Calculated properties

orthorhombic KSrZnF₆ (Imma, #74) by DFT (r2SCAN) → field gradient Vzz (K) -2.15 ×10²¹ V/m², field gradient's asymmetry (K) 0.60, quadrupole coupling size (K) 3.13 MHz, highest NQR line (K) 1.66 MHz, field gradient Vzz (Sr) -7.33 ×10²¹ V/m², field gradient's asymmetry (Sr) 0.03
orthorhombic ZrAt₂Br (Cmcm, #63) by hybrid DFT (HSE06) → calculated band gap 0.0 eV
monoclinic ordered Mg₂In₀.₅Ga₀.₅AsN₄ (Pm, #6) by DFT (r2SCAN) → volume 12 Å³/atom
ZrSe2S (P21/m), holes by r2SCAN + SOC (remark: The undoped crystal's own electrons and holes change the coefficient by 10 μV/K or more up to 10¹⁸ per cm³ at 600 K and up to 10¹⁹ at 900 K, and the second set's often at heavier doping and lower temperature too. Those values, of which some even have their sign reversed, hang on the gap, and on giving electrons and holes the same relaxation time. r2SCAN usually makes a gap too narrow. HSE06 gives these bands a gap of 1.25 eV) → highest power factor over relaxation time (300 K) 14 ×10¹⁰ W/(m K² s), highest power factor over relaxation time (600 K) 36 ×10¹⁰ W/(m K² s), highest power factor over relaxation time (900 K) 55 ×10¹⁰ W/(m K² s)
SrPdPt2O6 (Cmmm) by HSE06 + SOC → undoped Seebeck coefficient (900 K) -68 μV/K
tetragonal Ba₃Zr₂S₇ (P4₂/mnm, #136) by r2SCAN+rVV10 → mean Bader basin volume (Ba) 27.4 Å³, mean Bader basin volume (Zr) 12.1 Å³, mean Bader basin volume (S) 30.4 Å³
AgZnF3 (Cmcm) by DFT (r2SCAN) → nearest neighbours (Zn–F) 1.98 Å, nearest neighbours (Ag–F) 2.28 Å
triclinic FeSb₄O₁₂ (P1, #1) by r2SCAN+U → elastic constant (C44) 59.1 GPa, elastic constant (C55) 56.3 GPa, elastic constant (C66) 121 GPa, elastic constant (C14) 12.7 GPa, elastic constant (C15) 3.1 GPa, elastic constant (C16) -6.4 GPa
Na2PtS2 (Cmc21) by DFT (r2SCAN) → mean phonon frequency (Na) 150 cm-1, mean phonon frequency (Pt) 119 cm-1, mean phonon frequency (S) 254 cm-1
orthorhombic Sc₃GeSe₂ (Immm, #71), -1.5% [100] uniaxial strain by HSE12 (remark: without LO-TO splitting) → highest zone-center phonon frequency 272 cm-1
tetragonal Ba₂Ag₃SnSb₄ (P4̄m2, #115) by r2SCAN+rVV10 → calculated band gap 0.0 eV
BeBr2 (Ibam) by r2SCAN+rVV10 → formation energy -1.1 eV/atom; vs experiment: formation enthalpy -88.4 kcal/mol (298 K)
rhombohedral MnFe₈ (R3̄, #148) by DFT (r2SCAN) (remark: the magnetic order is undecided) → largest atomic moment 3.43 μB, magnetisation 2.66 T, size of the spin polarisation at Fermi level 68 %, lead of parallel spins over the best other order 0.9 meV per magnetic atom
tetragonal Pd₅Cu₄ (I4/mmm, #139) by DFT-PBEsol → lowest optical phonon at the zone centre (negative if imaginary) 110.6 cm⁻¹
SrCrF6 (R-3) by vdW-DF-cx → net magnetic moment 0.2 μB/atom
triclinic C₂₄H₂₄N₆O₈S₂Zn (P1̄, #2) by r2SCAN+rVV10 → distance to the next valence band 0.20 eV
trigonal MgBe₂P₂ (P3̄m1, #164), hole carriers by HSE06 + SOC → highest power factor over relaxation time (300 K) 7.8 ×10¹⁰ W/(m K² s), highest power factor over relaxation time (600 K) 23 ×10¹⁰ W/(m K² s), highest power factor over relaxation time (900 K) 49 ×10¹⁰ W/(m K² s)
orthorhombic LaO(O₂) (Cmcm, #63) by DFT (r2SCAN) → distance to the next valence band of its spin 0.20 eV
trigonal BaGeTeO₆ (P312, #149) by DFT (r2SCAN) → electronic permittivity 3.24, lowest optical vibration at Γ 93 cm⁻¹, highest vibration at Γ, with the longitudinal shift 739 cm⁻¹, lowest polar vibration 93 cm⁻¹, static birefringence 0.463
monoclinic RhTi₂Te₄ (C2/m, #12) by DFT (r2SCAN) → resistivity times mean free path along worst axis 75.5 ×10⁻¹⁶ Ω m²
triclinic RbAg₂OsBr₈ (P1̄, #2) by hybrid DFT (HSE06) → calculated band gap 0.2 eV
triclinic RbYCuBr₆ (P1, #1) by r2SCAN+rVV10 → electron mass (along b) 8.6 m_e, electron mass (at 3° from c) 44 m_e
Cs6OsP4 (P63mc) by r2SCAN+rVV10 → sizes of spin moments (with spin-orbit coupling, Os) 0.47 μB
orthorhombic Co₂InP (Pmmn, #59), (012)-oriented surface, spin-unpolarized by DFT-PBEsol → surface energy 1.6 J/m2